With r²SCAN, we obtain for Sm2RhCu (P21/m) a shear modulus of 24 GPa and a Young's modulus of 65 GPa.
Calculations on rhombohedral Ag₄CaLaMg₂ (R-3m, rhombohedral) with r²SCAN yield a shear modulus of 7.4 GPa, a Young's modulus of 21.2 GPa, a Poisson ratio of 0.44, a density of 6.02 g/cm³, a hydrostatic bulk modulus of 54.4 GPa and a universal anisotropy index of 3.1.
Calculations on Li4Ba2Cu11 (P-3m1) with r²SCAN+rVV10 yield a shear modulus of 14 GPa and a Young's modulus of 36 GPa.
With r²SCAN, we obtain for monoclinic CuO₆Se₂Zn (P2₁/c, monoclinic) a shear modulus of 40.7 GPa, a Young's modulus of 101 GPa, a Poisson ratio of 0.24, a density of 5.44 g/cm³, a hydrostatic bulk modulus of 63.3 GPa and a universal anisotropy index of 0.37.